Calculated properties

formula, space group, system, method, remark, result
Mn4Fe6O15, C2/c, -, r²SCAN+U, -, largest atomic moment 3.88 μB; magnetisation 0.00 T; lead of parallel spins over the best other order -163 meV per magnetic atom
MgZn3Se4, P-43m, Cr_{Mg} center, hybrid DFT (HSE06), -, zero phonon line (electron capture at charge +1) 2.02 eV; relaxation energy (electron capture at charge +1) 0.37 eV; mean phonon energy (electron capture at charge +1) 24 meV; lower bound on the Huang Rhys factor (electron capture at charge +1) 15.6; classical barrier to nonradiative capture (electron capture at charge +1) 1.84 eV; emission peak if radiative (electron capture at charge +1) 1.65 eV
Mn4Rh2As3, Amm2, -, DFT (r2SCAN), "metallic, and in good metals electrons carry most of the heat", bulk over shear modulus 2.43; longitudinal sound speed 4.69 km/s; transverse sound speed 2.42 km/s; mean sound speed 2.71 km/s; Debye temperature 325 K; minimum lattice thermal conductivity 0.86 W/(m K)
TaNbO5, Pm, +2.4% biaxial (001) strain at constant perpendicular cell length, hybrid DFT (HSE06), -, computed band gap 2.8 eV